{"formula": "Rh(001)/BaO-terminated BaSnO3(001)", "xc": "r2SCAN+rVV10", "interfacial separation [Å]": 2.36}
{"formula": "Ir(111)/BaF2(111)", "xc": "r2SCAN+rVV10", "interfacial separation [Å]": 2.29}
{"formula": "Re(0001)/LiNbO3(11−20)", "xc": "r2SCAN+rVV10", "interfacial separation [Å]": 1.29}
{"formula": "Pt(111)/rutile-type TiO2(101)", "xc": "r2SCAN+rVV10", "interfacial separation [Å]": 1.97}
{"formula": "Cu(001)/diamond-type C(110)", "xc": "r2SCAN+rVV10", "interfacial separation [Å]": 1.71}
{"formula": "Nb(110)/O-terminated PtCoO2(01−11)", "xc": "r2SCAN+rVV10", "interfacial separation [Å]": 1.25}
{"formula": "Pd(111)/CaMoO4(112)", "xc": "r2SCAN+rVV10", "interfacial separation [Å]": 1.55}
{"formula": "Au(001)/YF3(010)", "xc": "r2SCAN+rVV10", "interfacial separation [Å]": 2.70}